When Ti5ZnIn3 [P6_3/mcm] is calculated with DFT (PBE), the unit cell volume is 333.4 Å³, the number of formula units Z is 2 and the volume per atom is 18.52 Å³.